Simulation summary

Compound & Space group & Method & Result \\
\hline
LaNiGa & Pnma, orthorhombic & r²SCAN & unit cell volume 235.0 Å³; number of atoms in the cell 12 \\
Cu2MnGeSe4 & Pmn21 & r²SCAN & volume of the unit cell (16 atoms) 357.0 Å³ \\
MgMn2Te4 & Fd-3m & r2SCAN+rVV10 & unit cell volume 1602 Å³; number of formula units Z 8 \\
cubic calcium fluoride & - & r2SCAN+rVV10 & unit cell volume (12 atoms) 158.6 Å³ \\
SnGeC4 & P-3m1 & GGA-PBEsol & unit cell volume 126.8 Å³; number of atoms in the cell 12 \\
Ge$_2$SSe & P2$_1$/m, monoclinic & rev-vdW-DF2 & volume of the conventional unit cell 177.5 Å³; number of atoms in the cell 8 \\
NaHg$_2$GaS$_4$ & I-42m, tetragonal & r2SCAN+D3(BJ)+SOC & unit-cell volume (Z = 2) 382.1 Å³ \\
β-antimony(III,V) oxide & C2/c, monoclinic & GGA-PBE & unit cell volume 329.7 Å³; number of atoms in the cell 24; volume per atom 13.74 Å³ \\